Computed values

At the Boltzmann transport at a constant relaxation time (r²SCAN's bands fitted to HSE06's, with spin-orbit coupling) level, RhGeTe [Pbca] (temperature: 600, bands: hse06) shows an undoped Seebeck coefficient at 600 K of 73 μV/K.